Simulation summary

YbCuAl2 (space group R-3m); r2SCAN meta-GGA; nearest neighbours (Cu–Al) 2.52 Å; nearest neighbours (Yb–Cu) 3.13 Å; nearest neighbours (Yb–Al) 3.15 Å
NiSe2Br (space group C2/m); r2SCAN+rVV10; nearest neighbours (Ni–Se) 2.32 Å; nearest neighbours (Ni–Br) 2.35 Å; nearest neighbours (Se–Se) 2.38 Å
KGdNb6Cl18 (space group R3); r2SCAN+rVV10; nearest neighbours (Nb–Cl) 2.44 Å; nearest neighbours (Gd–Cl) 2.65 Å; nearest neighbours (K–Cl) 3.40 Å
AgPbSF (space group P4/nmm); r2SCAN meta-GGA; nearest neighbours (Pb–F) 2.53 Å; nearest neighbours (Ag–S) 2.69 Å
Ca2ZnRuO6 (space group C2/m); r2SCAN meta-GGA; nearest neighbours (Ru–O) 1.91 Å; nearest neighbours (Zn–O) 2.04 Å; nearest neighbours (Ca–O) 2.30 Å
Mg2Co2Si (space group P4/mbm); r2SCAN meta-GGA; nearest neighbours (Co–Si) 2.24 Å; nearest neighbours (Mg–Co) 2.64 Å
CaMgIn2 (space group P4/mmm); r2SCAN meta-GGA; nearest neighbours (Mg–In) 3.06 Å; nearest neighbours (Ca–In) 3.35 Å
KSrReH9 (space group Pnma); r2SCAN meta-GGA; nearest neighbours (Re–H) 1.67 Å; nearest neighbours (Sr–H) 2.54 Å; nearest neighbours (K–H) 2.67 Å
SrFe3Cr9O19 (space group P63/mmc); r2SCAN+U; nearest neighbours (Fe–O) 1.87 Å; nearest neighbours (Cr–O) 1.91 Å; nearest neighbours (Sr–O) 2.75 Å
Ti2CoNi (space group Amm2); r2SCAN meta-GGA; nearest neighbours (Ti–Co) 2.47 Å; nearest neighbours (Ti–Ni) 2.50 Å
WPt2 (space group I4/mmm); r2SCAN meta-GGA; nearest neighbours (W–Pt) 2.73 Å
C3H11IN2 (space group P21/c); r2SCAN+rVV10; nearest neighbours (H–N) 1.02 Å; nearest neighbours (C–H) 1.09 Å; nearest neighbours (H–I) 2.55 Å
TiNi6In (space group P4/mmm); r2SCAN meta-GGA; nearest neighbours (Ni–Ni) 2.51 Å; nearest neighbours (Ti–Ni) 2.51 Å; nearest neighbours (Ni–In) 2.57 Å
C28H26N2Te2 (space group P-1); r2SCAN+rVV10; nearest neighbours (C–H) 1.08 Å; nearest neighbours (N–N) 1.27 Å; nearest neighbours (C–C) 1.38 Å; nearest neighbours (C–N) 1.39 Å; nearest neighbours (C–Te) 2.10 Å
chromium sesquiselenide (Cr2Se3) (space group R-3m); r2SCAN+rVV10; nearest neighbours (Cr–Se) 2.47 Å
CaScNi2Si4 (space group Amm2); r2SCAN meta-GGA; nearest neighbours (Ni–Si) 2.18 Å; nearest neighbours (Sc–Ni) 2.94 Å; nearest neighbours (Ca–Si) 2.97 Å
Li2SrSe2 (space group P-3m1); r2SCAN meta-GGA; nearest neighbours (Li–Se) 2.58 Å; nearest neighbours (Sr–Se) 3.11 Å
La3Ni2Ga3 (space group P-62m); r2SCAN meta-GGA; nearest neighbours (Ni–Ga) 2.77 Å; nearest neighbours (La–Ni) 2.97 Å
Y2Ir4Ga3Sn (space group P-4m2); r2SCAN meta-GGA; nearest neighbours (Ir–Ga) 2.43 Å; nearest neighbours (Ir–Sn) 2.59 Å; nearest neighbours (Y–Ir) 3.15 Å
Sc2Re3Al (space group P63/mmc); r2SCAN meta-GGA; nearest neighbours (Re–Re) 2.55 Å; nearest neighbours (Re–Al) 2.66 Å; nearest neighbours (Sc–Re) 3.06 Å
Rb4KCd3F12 (space group Im-3m); r2SCAN meta-GGA; nearest neighbours (Cd–F) 2.07 Å; nearest neighbours (K–F) 2.42 Å; nearest neighbours (Rb–F) 3.17 Å
C6H2Cl4InN2S4 (space group Cmcm); r2SCAN+rVV10; nearest neighbours (C–H) 1.08 Å; nearest neighbours (C–C) 1.39 Å; nearest neighbours (N–S) 1.63 Å; nearest neighbours (In–Cl) 2.44 Å
CsAcW2O7 (space group P4/mmm); r2SCAN+U; nearest neighbours (W–O) 1.74 Å; nearest neighbours (Ac–O) 2.69 Å; nearest neighbours (Cs–O) 3.21 Å
Rb8Au3O2 (space group P-1); r2SCAN meta-GGA; nearest neighbours (Rb–O) 2.81 Å; nearest neighbours (Au–Au) 2.84 Å